Simulation summary

[r²SCAN+rVV10] C4H5CoN9 (P21/c): total magnetic moment = 0.00 μB/formula unit
[r2SCAN meta-GGA] rhombohedral Ba2AsBr (R-3m, rhombohedral): magnetic moment = 0.00 μB/formula unit
[r²SCAN+rVV10] tetragonal InSb2O6 (P42/mnm, tetragonal): total magnetic moment = 0.00 μB per formula unit
[PBEsol+SOC] tetragonal Co2CeP2 (I4/mmm, tetragonal) (remark: other calculations of this phase find no net moment): net moment per formula unit = 1.18 μB